First-principles data

| Formula | Space group | System | Method | Result |
|---|---|---|---|---|
| EuMoO4F | P21/c | (001) surface, ending in O over F (out of OF), O (out of OF) and Mo, from the bulk band edges | DFT (r2SCAN) | E$_{vac}$ − E$_{CBM}$ 7.92 eV |
| Cu$_2$ZnSiTeSe$_3$ | Cm, No. 8 | - | HSE06 + SOC | carrier concentration n = p in the undoped material at 900 K 1.2e+16 cm⁻³ |
| Ba$_2$CuMnAl$_2$F$_{14}$ | C2/c, No. 15 | - | r²SCAN+U | local magnetic moment on Cu -0.77 Bohr magnetons; local magnetic moment on Mn 4.28 Bohr magnetons |
| intermetallic Ti$_5$NbRh$_6$ | Immm, No. 71 | - | DFT (r2SCAN) | C44 84.3 GPa; C55 92.3 GPa; C66 73.4 GPa |
| intermetallic TaW$_6$Co | P4/mmm, No. 123 | - | v2-sregTM | net magnetic moment μ 0.25 μB/atom |
| TlLu$_2$F$_7$ (thallium lutetium fluoride) | Cmmm, No. 65 | - | r²SCAN + SOC | VB spin splitting 0.00 meV; linear spin-splitting coefficient for holes 0.00 eV Å; conduction-band spin splitting 0.00 meV; conduction-band spin-splitting coefficient α 0.00 eV Å |
| Fe$_4$Pt$_4$Pd$_2$MnNi$_5$ | P2/m, No. 10 | - | PET-OMat-S (machine-learned potential) | v$_t$ (polycrystal) 2.634 km/s; θ$_D$^el 369.7 K |
| rhombohedral KZn2PuCl8 | R-3 | - | r²SCAN+rVV10 | saturation magnetisation μ_0M_s 0.18 T |